Simulation summary

1. arsenopyrite-type RuAsS: r2SCAN + spin-orbit coupling (remark: The undoped crystal's own electrons and holes change the coefficient by 10 μV/K or more up to 10¹⁹ per cm³ at 900 K, and the second set's often at heavier doping and lower temperature too. Those values hang on the gap, and on giving electrons and holes the same relaxation time. r2SCAN usually makes a gap too narrow. HSE06 gives these bands a gap of 1.51 eV) intrinsic conductivity normalised by the scattering time τ along the axis of highest σ at 600 K 0.00093 ×10¹⁸ per Ω m s, intrinsic conductivity normalised by the scattering time τ along the axis of highest σ at 900 K 0.043 ×10¹⁸ per Ω m s, second-largest principal value of intrinsic σ/τ at 600 K 0.00067 ×10¹⁸ per Ω m s, second-largest principal value of intrinsic σ/τ at 900 K 0.035 ×10¹⁸ per Ω m s, smallest eigenvalue of the σ/τ tensor at zero doping and 600 K 0.00054 ×10¹⁸ per Ω m s, smallest eigenvalue of the σ/τ tensor at zero doping and 900 K 0.026 ×10¹⁸ per Ω m s
2. Sn$_2$ZnCdAs$_4$ (space group I$\bar{4}$): HSE06 + spin-orbit coupling intrinsic conductivity per unit relaxation time (σ/τ) at T = 300 K 0.00018 ×10¹⁸ per Ω m s, intrinsic conductivity per unit relaxation time (σ/τ) at T = 600 K 0.037 ×10¹⁸ per Ω m s, intrinsic conductivity per unit relaxation time (σ/τ) at T = 900 K 0.27 ×10¹⁸ per Ω m s
3. In$_2$Se$_3$ (space group Cc): r2SCAN + spin-orbit coupling (remark: The undoped crystal's own electrons and holes change the coefficient by 10 μV/K or more up to 10¹⁸ per cm³ at 900 K, and the second set's often at heavier doping and lower temperature too. Those values hang on the gap, and on giving electrons and holes the same relaxation time. r2SCAN usually makes a gap too narrow. HSE06 gives these bands a gap of 1.43 eV) intrinsic conductivity normalised by the scattering time τ along the axis of highest σ at 600 K 0.00032 ×10¹⁸ per Ω m s, intrinsic conductivity normalised by the scattering time τ along the axis of highest σ at 900 K 0.015 ×10¹⁸ per Ω m s, second-largest principal value of intrinsic σ/τ at 600 K 0.00023 ×10¹⁸ per Ω m s, second-largest principal value of intrinsic σ/τ at 900 K 0.012 ×10¹⁸ per Ω m s, smallest eigenvalue of the σ/τ tensor at zero doping and 600 K 0.00022 ×10¹⁸ per Ω m s, smallest eigenvalue of the σ/τ tensor at zero doping and 900 K 0.011 ×10¹⁸ per Ω m s
4. In$_2$Ba$_3$O$_5$Se (space group P4/mmm): r2SCAN + spin-orbit coupling (remark: The undoped crystal's own electrons and holes change the coefficient by 10 μV/K or more up to 10¹⁹ per cm³ at 900 K, and the second set's often at heavier doping and lower temperature too. Those values hang on the gap, and on giving electrons and holes the same relaxation time. r2SCAN usually makes a gap too narrow. HSE06 gives these bands a gap of 1.31 eV) undoped electrical conductivity over relaxation time along the a axis at 600 K 0.0023 ×10¹⁸ per Ω m s, undoped electrical conductivity over relaxation time along the a axis at 900 K 0.053 ×10¹⁸ per Ω m s, intrinsic c-axis conductivity per unit relaxation time (σ$_c$/τ) at T = 600 K 0.0019 ×10¹⁸ per Ω m s, intrinsic c-axis conductivity per unit relaxation time (σ$_c$/τ) at T = 900 K 0.046 ×10¹⁸ per Ω m s
5. MoS$_2$ (space group P$\bar{6}$m2): HSE06 + spin-orbit coupling intrinsic conductivity per unit relaxation time (σ/τ) at T = 900 K 0.00020 ×10¹⁸ per Ω m s
6. K$_3$SbSe$_4$ (space group R3c): r2SCAN + spin-orbit coupling undoped electrical conductivity over relaxation time along the a axis at 900 K 0.00011 ×10¹⁸ per Ω m s, intrinsic c-axis conductivity per unit relaxation time (σ$_c$/τ) at T = 900 K 0.00012 ×10¹⁸ per Ω m s
7. ZnHgS$_2$ (space group Pmn2$_1$): r2SCAN + spin-orbit coupling (remark: The undoped crystal's own electrons and holes change the coefficient by 10 μV/K or more up to 10¹⁸ per cm³ at 900 K, and the second set's often at heavier doping and lower temperature too. Those values hang on the gap, and on giving electrons and holes the same relaxation time. r2SCAN usually makes a gap too narrow. HSE06 gives these bands a gap of 1.48 eV) undoped electrical conductivity over relaxation time along the a axis at 600 K 0.0014 ×10¹⁸ per Ω m s, undoped electrical conductivity over relaxation time along the a axis at 900 K 0.037 ×10¹⁸ per Ω m s, intrinsic σ/τ along b at 600 K 0.0011 ×10¹⁸ per Ω m s, intrinsic σ/τ along b at 900 K 0.033 ×10¹⁸ per Ω m s, intrinsic c-axis conductivity per unit relaxation time (σ$_c$/τ) at T = 600 K 0.0011 ×10¹⁸ per Ω m s, intrinsic c-axis conductivity per unit relaxation time (σ$_c$/τ) at T = 900 K 0.031 ×10¹⁸ per Ω m s
8. Pt$_2$Ge$_3$ (space group Pnma): r2SCAN + spin-orbit coupling (remark: The undoped crystal's own electrons and holes change the coefficient by 10 μV/K or more up to 10²¹ per cm³ at 300 K, up to 10²¹ at 600 K and up to 10²¹ at 900 K, and the second set's often at heavier doping and lower temperature too. Those values, of which some even have their sign reversed, hang on the overlap, and on giving electrons and holes the same relaxation time) intrinsic conductivity per unit relaxation time (σ/τ) at T = 300 K 270 ×10¹⁸ per Ω m s, intrinsic conductivity per unit relaxation time (σ/τ) at T = 600 K 270 ×10¹⁸ per Ω m s, intrinsic conductivity per unit relaxation time (σ/τ) at T = 900 K 270 ×10¹⁸ per Ω m s
9. AuBa$_2$N (space group R$\bar{3}$m): HSE06 + spin-orbit coupling undoped electrical conductivity over relaxation time along the a axis at 600 K 0.0019 ×10¹⁸ per Ω m s, undoped electrical conductivity over relaxation time along the a axis at 900 K 0.073 ×10¹⁸ per Ω m s, intrinsic c-axis conductivity per unit relaxation time (σ$_c$/τ) at T = 600 K 0.0015 ×10¹⁸ per Ω m s, intrinsic c-axis conductivity per unit relaxation time (σ$_c$/τ) at T = 900 K 0.053 ×10¹⁸ per Ω m s
10. RhGaMgO$_4$ (space group Imma): r2SCAN + spin-orbit coupling (remark: The undoped crystal's own electrons and holes change the coefficient by 10 μV/K or more up to 10¹⁸ per cm³ at 900 K, and the second set's often at heavier doping and lower temperature too. Those values hang on the gap, and on giving electrons and holes the same relaxation time. r2SCAN usually makes a gap too narrow. HSE06 gives these bands a gap of 2.60 eV) undoped electrical conductivity over relaxation time along the a axis at 600 K 0.00015 ×10¹⁸ per Ω m s, undoped electrical conductivity over relaxation time along the a axis at 900 K 0.0093 ×10¹⁸ per Ω m s, intrinsic σ/τ along b at 600 K 0.00013 ×10¹⁸ per Ω m s, intrinsic σ/τ along b at 900 K 0.0084 ×10¹⁸ per Ω m s, intrinsic c-axis conductivity per unit relaxation time (σ$_c$/τ) at T = 600 K 0.00016 ×10¹⁸ per Ω m s, intrinsic c-axis conductivity per unit relaxation time (σ$_c$/τ) at T = 900 K 0.0098 ×10¹⁸ per Ω m s
11. BiMgK (space group P4/nmm): HSE06 + spin-orbit coupling undoped electrical conductivity over relaxation time along the a axis at 600 K 0.051 ×10¹⁸ per Ω m s, undoped electrical conductivity over relaxation time along the a axis at 900 K 0.34 ×10¹⁸ per Ω m s, intrinsic c-axis conductivity per unit relaxation time (σ$_c$/τ) at T = 900 K 0.21 ×10¹⁸ per Ω m s
12. ZrP2 (space group Pnma): HSE06 + spin-orbit coupling intrinsic c-axis conductivity per unit relaxation time (σ$_c$/τ) at T = 300 K 51 ×10¹⁸ per Ω m s, intrinsic c-axis conductivity per unit relaxation time (σ$_c$/τ) at T = 600 K 52 ×10¹⁸ per Ω m s, intrinsic c-axis conductivity per unit relaxation time (σ$_c$/τ) at T = 900 K 54 ×10¹⁸ per Ω m s
13. Sn$_2$Zn$_2$AsP$_3$ (space group C2): r2SCAN + spin-orbit coupling (remark: The undoped crystal's own electrons and holes change the coefficient by 10 μV/K or more up to 10¹⁸ per cm³ at 900 K, and the second set's often at heavier doping and lower temperature too. Those values hang on the gap, and on giving electrons and holes the same relaxation time. r2SCAN usually makes a gap too narrow. HSE06 gives these bands a gap of 1.37 eV) intrinsic conductivity normalised by the scattering time τ along the axis of highest σ at 600 K 0.00030 ×10¹⁸ per Ω m s, intrinsic conductivity normalised by the scattering time τ along the axis of highest σ at 900 K 0.014 ×10¹⁸ per Ω m s, second-largest principal value of intrinsic σ/τ at 600 K 0.00028 ×10¹⁸ per Ω m s, second-largest principal value of intrinsic σ/τ at 900 K 0.013 ×10¹⁸ per Ω m s, smallest eigenvalue of the σ/τ tensor at zero doping and 600 K 0.00025 ×10¹⁸ per Ω m s, smallest eigenvalue of the σ/τ tensor at zero doping and 900 K 0.012 ×10¹⁸ per Ω m s
14. ZrGeTe$_3$Se (space group Cmc2$_1$): HSE06 + spin-orbit coupling undoped electrical conductivity over relaxation time along the a axis at 600 K 0.0017 ×10¹⁸ per Ω m s, undoped electrical conductivity over relaxation time along the a axis at 900 K 0.049 ×10¹⁸ per Ω m s, intrinsic σ/τ along b at 600 K 0.00094 ×10¹⁸ per Ω m s, intrinsic σ/τ along b at 900 K 0.023 ×10¹⁸ per Ω m s, intrinsic c-axis conductivity per unit relaxation time (σ$_c$/τ) at T = 600 K 0.0014 ×10¹⁸ per Ω m s, intrinsic c-axis conductivity per unit relaxation time (σ$_c$/τ) at T = 900 K 0.033 ×10¹⁸ per Ω m s
15. SrP$_3$ (space group C2/m): r2SCAN + spin-orbit coupling (remark: The undoped crystal's own electrons and holes change the coefficient by 10 μV/K or more up to 10¹⁹ per cm³ at 300 K, up to 10²⁰ at 600 K and up to 10²⁰ at 900 K, and the second set's often at heavier doping and lower temperature too. Those values hang on the gap, and on giving electrons and holes the same relaxation time. r2SCAN can close a real gap. HSE06 gives these bands a gap of 0.31 eV) intrinsic conductivity normalised by the scattering time τ along the axis of highest σ at 300 K 2.0 ×10¹⁸ per Ω m s, intrinsic conductivity normalised by the scattering time τ along the axis of highest σ at 600 K 4.1 ×10¹⁸ per Ω m s, intrinsic conductivity normalised by the scattering time τ along the axis of highest σ at 900 K 7.4 ×10¹⁸ per Ω m s, second-largest principal value of intrinsic σ/τ at 300 K 0.52 ×10¹⁸ per Ω m s, second-largest principal value of intrinsic σ/τ at 600 K 1.7 ×10¹⁸ per Ω m s, second-largest principal value of intrinsic σ/τ at 900 K 3.5 ×10¹⁸ per Ω m s
16. PtCa$_2$O$_4$ (space group Cmmm): r2SCAN + spin-orbit coupling intrinsic conductivity per unit relaxation time (σ/τ) at T = 900 K 0.00030 ×10¹⁸ per Ω m s